Calculations on Sr3Au2Zn4 [C2/m] with DFT-r2SCAN yield an absorption cross section per particle volume (C_abs/V) for a small sphere immersed in water, 400 to 700 nm of 28 μm²/μm³ and an absorption cross section per particle volume (C_abs/V) for a small sphere immersed in water, 700 to 1350 nm of 7.1 μm²/μm³.
Calculations on SrPtCuSb2 [P4/nmm] with DFT-r2SCAN yield an absorption cross section per particle volume (C_abs/V) for a small sphere immersed in water, 400 to 700 nm of 17 μm²/μm³ and an absorption cross section per particle volume (C_abs/V) for a small sphere immersed in water, 700 to 1350 nm of 9.6 μm²/μm³.
With DFT-r2SCAN, we obtain for Ag3Au4In2 [C2/m] an absorption cross section per particle volume (C_abs/V) for a small sphere immersed in water, 400 to 700 nm of 22 μm²/μm³ and an absorption cross section per particle volume (C_abs/V) for a small sphere immersed in water, 700 to 1350 nm of 2.0 μm²/μm³.
With DFT-r2SCAN, we obtain for Hf6Rh5Ir [Immm] an absorption cross section per particle volume (C_abs/V) for a small sphere immersed in water, 400 to 700 nm of 21 μm²/μm³ and an absorption cross section per particle volume (C_abs/V) for a small sphere immersed in water, 700 to 1350 nm of 5.6 μm²/μm³.
With DFT-r2SCAN, we obtain for Ca2AuZn [P21/m] an absorption cross section per particle volume (C_abs/V) for a small sphere immersed in water, 400 to 700 nm of 41 μm²/μm³ and an absorption cross section per particle volume (C_abs/V) for a small sphere immersed in water, 700 to 1350 nm of 4.9 μm²/μm³.
Calculations on SrRuAl4 [Pmma] with DFT-r2SCAN yield an absorption cross section per particle volume (C_abs/V) for a small sphere immersed in water, 400 to 700 nm of 14 μm²/μm³ and an absorption cross section per particle volume (C_abs/V) for a small sphere immersed in water, 700 to 1350 nm of 8.5 μm²/μm³.
With DFT-r2SCAN, we obtain for YbCuPb [P63/mmc] an absorption cross section per particle volume (C_abs/V) for a small sphere immersed in water, 400 to 700 nm of 21 μm²/μm³ and an absorption cross section per particle volume (C_abs/V) for a small sphere immersed in water, 700 to 1350 nm of 6.6 μm²/μm³.
With DFT-r2SCAN, we obtain for ScPdAu [Cmcm] an absorption cross section per particle volume (C_abs/V) for a small sphere immersed in water, 400 to 700 nm of 19 μm²/μm³ and an absorption cross section per particle volume (C_abs/V) for a small sphere immersed in water, 700 to 1350 nm of 7.0 μm²/μm³.
With DFT-r2SCAN, we obtain for LaNbRu [P4/nmm] an absorption cross section per particle volume (C_abs/V) for a small sphere immersed in water, 400 to 700 nm of 11 μm²/μm³ and an absorption cross section per particle volume (C_abs/V) for a small sphere immersed in water, 700 to 1350 nm of 4.9 μm²/μm³.
Calculations on Ca3LaAl8 [P3m1] with DFT-r2SCAN yield an absorption cross section per particle volume (C_abs/V) for a small sphere immersed in water, 400 to 700 nm of 14 μm²/μm³ and an absorption cross section per particle volume (C_abs/V) for a small sphere immersed in water, 700 to 1350 nm of 4.9 μm²/μm³.
Calculations on CaCu2Zn2 [I4/mmm] with DFT-r2SCAN yield an absorption cross section per particle volume (C_abs/V) for a small sphere immersed in water, 400 to 700 nm of 23 μm²/μm³ and an absorption cross section per particle volume (C_abs/V) for a small sphere immersed in water, 700 to 1350 nm of 2.1 μm²/μm³.
With DFT-r2SCAN, we obtain for Ti2V2Co [I4/mmm] an absorption cross section per particle volume (C_abs/V) for a small sphere immersed in water, 400 to 700 nm of 12 μm²/μm³ and an absorption cross section per particle volume (C_abs/V) for a small sphere immersed in water, 700 to 1350 nm of 4.3 μm²/μm³.
With DFT-r2SCAN, we obtain for Hf2V3Cr [R-3m] an absorption cross section per particle volume (C_abs/V) for a small sphere immersed in water, 400 to 700 nm of 12 μm²/μm³ and an absorption cross section per particle volume (C_abs/V) for a small sphere immersed in water, 700 to 1350 nm of 3.8 μm²/μm³.
With DFT-r2SCAN, we obtain for Sr2Mg3Ir2 [C2/m] an absorption cross section per particle volume (C_abs/V) for a small sphere immersed in water, 400 to 700 nm of 23 μm²/μm³ and an absorption cross section per particle volume (C_abs/V) for a small sphere immersed in water, 700 to 1350 nm of 6.6 μm²/μm³.
Calculations on HfPtCuAl [F-43m] with DFT-r2SCAN yield an absorption cross section per particle volume (C_abs/V) for a small sphere immersed in water, 400 to 700 nm of 14 μm²/μm³ and an absorption cross section per particle volume (C_abs/V) for a small sphere immersed in water, 700 to 1350 nm of 3.0 μm²/μm³.
With DFT-r2SCAN, we obtain for Ba4Mg3Zn [P4/mmm] an absorption cross section per particle volume (C_abs/V) for a small sphere immersed in water, 400 to 700 nm of 30 μm²/μm³ and an absorption cross section per particle volume (C_abs/V) for a small sphere immersed in water, 700 to 1350 nm of 10 μm²/μm³.
Calculations on Sc4GeCAs [I4mm] with DFT-r2SCAN yield an absorption cross section per particle volume (C_abs/V) for a small sphere immersed in water, 400 to 700 nm of 13 μm²/μm³ and an absorption cross section per particle volume (C_abs/V) for a small sphere immersed in water, 700 to 1350 nm of 6.6 μm²/μm³.
With DFT-r2SCAN, we obtain for MgRh2PdB [P4/mmm] an absorption cross section per particle volume (C_abs/V) for a small sphere immersed in water, 400 to 700 nm of 15 μm²/μm³ and an absorption cross section per particle volume (C_abs/V) for a small sphere immersed in water, 700 to 1350 nm of 3.8 μm²/μm³.
Calculations on SrGa3Al [I4mm] with DFT-r2SCAN yield an absorption cross section per particle volume (C_abs/V) for a small sphere immersed in water, 400 to 700 nm of 10 μm²/μm³ and an absorption cross section per particle volume (C_abs/V) for a small sphere immersed in water, 700 to 1350 nm of 4.4 μm²/μm³.
With DFT-r2SCAN, we obtain for LaPtZn4 [Pmma] an absorption cross section per particle volume (C_abs/V) for a small sphere immersed in water, 400 to 700 nm of 20 μm²/μm³ and an absorption cross section per particle volume (C_abs/V) for a small sphere immersed in water, 700 to 1350 nm of 6.0 μm²/μm³.
With DFT-r2SCAN, we obtain for YNi2Te3 [P21/m] an absorption cross section per particle volume (C_abs/V) for a small sphere immersed in water, 400 to 700 nm of 19 μm²/μm³ and an absorption cross section per particle volume (C_abs/V) for a small sphere immersed in water, 700 to 1350 nm of 14 μm²/μm³.
Calculations on Y2RhAs2 [P63/mmc] with DFT-r2SCAN yield an absorption cross section per particle volume (C_abs/V) for a small sphere immersed in water, 400 to 700 nm of 17 μm²/μm³ and an absorption cross section per particle volume (C_abs/V) for a small sphere immersed in water, 700 to 1350 nm of 9.3 μm²/μm³.
Calculations on YPd8Zn2 [C2/m] with DFT-r2SCAN yield an absorption cross section per particle volume (C_abs/V) for a small sphere immersed in water, 400 to 700 nm of 17 μm²/μm³ and an absorption cross section per particle volume (C_abs/V) for a small sphere immersed in water, 700 to 1350 nm of 4.8 μm²/μm³.
With DFT-r2SCAN, we obtain for Y2MgCu4Ga3 [P-4m2] an absorption cross section per particle volume (C_abs/V) for a small sphere immersed in water, 400 to 700 nm of 28 μm²/μm³ and an absorption cross section per particle volume (C_abs/V) for a small sphere immersed in water, 700 to 1350 nm of 4.0 μm²/μm³.